{"compound": "Nowotny–Juza LiZnN", "method": "HSE06 hybrid DFT", "cell volume V (Z = 4) [Å³]": 115.3, "volume per atom [Å³]": 9.610}
{"compound": "MgLaAlO4", "space_group": "I4mm", "method": "r2SCAN meta-GGA", "cell volume V [Å³]": 167.9, "number of atoms in the cell": 14}
{"compound": "HgAsP", "space_group": "P3m1", "method": "r2SCAN meta-GGA", "remark": "doubtful: it relaxed to a cell whose proportions differ from the given one's by over 8%", "cell volume V (3 atoms) [Å³]": 78.71, "volume per atom [Å³]": 26.24}
{"compound": "FeNi9Sn2", "space_group": "P4/mmm", "method": "r2SCAN meta-GGA", "cell volume V (Z = 1) [Å³]": 144.1}
{"compound": "UPuNiPt", "space_group": "F-43m", "method": "r2SCAN meta-GGA", "cell volume V [Å³]": 283.5, "number of atoms in the cell": 16}
{"compound": "PbCdTe2", "space_group": "R-3m", "method": "DFT (PBEsol)", "cell volume V (hexagonal axes, Z = 3) [Å³]": 361.3, "volume per atom [Å³]": 30.11}
{"compound": "HfZr2VS8", "space_group": "P3m1", "method": "rev-vdW-DF2", "cell volume V [Å³]": 251.6, "number of atoms in the cell": 12}
{"compound": "3R-LaCuO2", "method": "MACE-MPA-0 (machine-learned potential)", "cell volume V (hexagonal axes) [Å³]": 221.1, "number of formula units Z": 3}